First-principles data

1. AuScO3 (space group No. 65): r2SCAN energy above the hull (EAH) 49 meV/atom, cohesive energy (E_coh) 5.16 eV per atom, mass density 7.49 g/cc, formation energy with SOC -1.984 eV per atom
2. Mg3CrN4 (space group No. 31): r2SCAN energy above the hull (EAH) 0.0 meV/atom, cohesive energy (E_coh) 4.35 eV per atom, mass density 3.14 g/cc
3. Ba2VO(PO4)2 (space group No. 15): r2SCAN+U energy above the hull (EAH) 0.0 meV/atom, mass density 4.12 g/cc
4. Tl4GaI5 (space group I4): r2SCAN+rVV10 energy above the hull (EAH) 56 meV/atom, cohesive energy (E_coh) 2.58 eV per atom, mass density 6.24 g/cc, formation energy with SOC -0.543 eV per atom
5. Ra6EuCl2F12 (space group No. 174): r2SCAN energy above the hull (EAH) 16 meV/atom, cohesive energy (E_coh) 5.06 eV per atom, mass density 6.94 g/cc, formation energy with SOC -3.907 eV per atom
6. C21H14N2O3 (space group P21): r2SCAN+rVV10 energy above the hull (EAH) 241 meV/atom, cohesive energy (E_coh) 5.41 eV per atom, mass density 1.46 g/cc
7. C14H30N4O10 (space group No. 2): r2SCAN+rVV10 energy above the hull (EAH) 99 meV/atom, cohesive energy (E_coh) 4.44 eV per atom, mass density 1.39 g/cc
8. C2H3N3O5SZn2 (space group No. 62): r2SCAN+rVV10 energy above the hull (EAH) 164 meV/atom, cohesive energy (E_coh) 4.45 eV per atom, mass density 3.07 g/cc
9. EuFe2(SeO3)4 (space group No. 10): r2SCAN+U energy above the hull (EAH) 19 meV/atom, mass density 4.78 g/cc
10. BiTaO4 (space group No. 8): r2SCAN energy above the hull (EAH) 87 meV/atom, cohesive energy (E_coh) 5.94 eV per atom, mass density 8.23 g/cc, formation energy with SOC -2.263 eV per atom; vs experiment: BiTaO4 (phase not stated): density = 9.149 g/cm³ (from XRD lattice parameters)
11. Rb2Li3F5 (space group Ibam): r2SCAN energy above the hull (EAH) 64 meV/atom, cohesive energy (E_coh) 4.05 eV per atom, mass density 2.86 g/cc
12. Ba2Ag5CmS6 (space group No. 12): r2SCAN energy above the hull (EAH) 0.0 meV/atom, cohesive energy (E_coh) 4.07 eV per atom, mass density 6.32 g/cc, total moment μ_tot 0.00 μB per formula unit, formation energy with SOC -1.215 eV per atom